DFT results

According to r2SCAN, Sc12Ni6Pd [Im-3, no. 204] has an energy above hull of 50 meV/atom, a cohesive energy of 4.59 eV/atom, a states at Fermi level of 0.90 per eV per atom, an unenhanced Sommerfeld coefficient of 40.5 mJ/(mol K²) and a density of 4.66 g/cm³. At the r2SCAN level, Ti2TaRu [P4/mmm, no. 123] shows an energy above hull of 41 meV/atom, a cohesive energy of 6.30 eV/atom, a states at Fermi level of 0.90 per eV per atom, an unenhanced Sommerfeld coefficient of 8.48 mJ/(mol K²), a density of 9.84 g/cm³ and a formation energy with spin-orbit coupling of -0.398 eV/atom. According to r2SCAN, YMg2Ni2 [I4/mmm, no. 139] has an energy above hull of 84 meV/atom, a cohesive energy of 3.54 eV/atom, a states at Fermi level of 0.62 per eV per atom, an unenhanced Sommerfeld coefficient of 7.30 mJ/(mol K²) and a density of 4.64 g/cm³. According to r2SCAN, Pd4AlGe [Pmc21, no. 26] has an energy above hull of 4 meV/atom, a cohesive energy of 4.65 eV/atom, a states at Fermi level of 0.22 per eV per atom, an unenhanced Sommerfeld coefficient of 3.12 mJ/(mol K²) and a density of 9.91 g/cm³.